We ran GGA-PBEsol on LaSO (Cmce, No. 64) and found that its cell volume (Z = 8) is 452.3 Å³ and its volume per atom is 18.85 Å³.
When 1T-TiS2 is calculated with GFN1-xTB (tight binding) (remark: doubtful: it relaxed to a cell whose proportions differ from the given one's by over 8%), the cell volume is 51.94 Å³ and the number of formula units Z is 1.
We ran r²SCAN on CsCo2S2 (I4/mmm) and found that its cell volume (10 atoms) is 208.0 Å³.
We ran LDA on GaAt3 (C2/m, No. 12) and found that its cell volume (Z = 4) is 598.0 Å³.